DFT results

1. SbAlF₆ (R3̄): vdW-DF2 unit-cell volume (hexagonal axes) 335.3 Å³, number of formula units Z 3
2. oP10-chromium tetraboride: WC unit-cell volume 72.75 Å³, number of atoms in the cell 10
3. Ru2P2Se (P21): r²SCAN+rVV10 unit-cell volume (Z = 16) 1219 Å³, volume per atom 15.24 Å³
4. Al₈CuIr₃ (P422): DFT (PBEsol) unit-cell volume 186.4 Å³, number of atoms in the cell 12, volume per atom 15.53 Å³
5. rubidium tetrachloroaurate (C2/c): r²SCAN+D3 unit-cell volume (Z = 4) 684.5 Å³
6. CrMoN₂ (P6₃/mmc): r2SCAN meta-GGA unit-cell volume 76.16 Å³, number of formula units Z 2
7. CdZn₂S₃ (Imm2): DFT (PBEsol) unit-cell volume (Z = 2) 254.1 Å³, volume per atom 21.17 Å³
8. Hf₂Ni₂Sn (P4₂/mnm): r2SCAN meta-GGA unit-cell volume (Z = 4) 332.2 Å³
9. Y₆SiP₂Se₃ (C2/m): r2SCAN meta-GGA unit-cell volume (24 atoms) 573.8 Å³, volume per atom 23.91 Å³
10. CdMg₄S₄Se (I4̄m2): PET-OMat-S (machine-learned potential) unit-cell volume (20 atoms) 488.6 Å³
11. Al₃GaO₆ (Cm): MACE-MPA-0 (machine-learned potential) unit-cell volume 198.2 Å³, number of formula units Z 2
12. Mo3Co3Sn2Si2 (Pm): PET-OMat-S (machine-learned potential) unit-cell volume 155.0 Å³, number of formula units Z 1
13. Ba₄Cu (Pm3̄m): HSE06 hybrid DFT unit-cell volume (Z = 1) 286.8 Å³
14. Ba₃Ga₃VSi₂O₁₄ (P321): DFT (PBEsol) unit-cell volume (Z = 1) 314.2 Å³
15. K₃Ta₂NbSe₉ (P4/mmm): r²SCAN+D3(BJ)-ATM unit-cell volume 390.6 Å³, number of formula units Z 1
16. CdZnS₂ (R3m): DFT (PBE) unit-cell volume (hexagonal axes, 12 atoms) 276.6 Å³
17. GaAl₄N₂As₃ (I4̄m2): PET-MAD-S 1.6 (machine-learned potential) unit-cell volume (Z = 2) 338.4 Å³, volume per atom 16.92 Å³
18. AgFeF₄ (R3̄): r2SCAN meta-GGA unit-cell volume (hexagonal axes) 756.0 Å³, number of formula units Z 9
19. defect chalcopyrite manganese thiogallate: DFT-LDA unit-cell volume 282.4 Å³, number of atoms in the cell 14
20. lithium aluminum disulfide (R3m): DFT (PBE) unit-cell volume (hexagonal axes, 12 atoms) 243.2 Å³
21. RbAlTeS (Cc): HSEsol unit-cell volume (Z = 4) 530.1 Å³
22. Ag₃AlP₂ (P2): r²SCAN+rVV10 unit-cell volume (Z = 13) 1456 Å³
23. In₂GaAs₂Sb (P3̄m1): DFT (PBEsol) unit-cell volume 136.7 Å³, number of formula units Z 1
24. NaCl-type cupric oxide: LDA+U unit-cell volume 68.15 Å³, number of atoms in the cell 8, volume per atom 8.519 Å³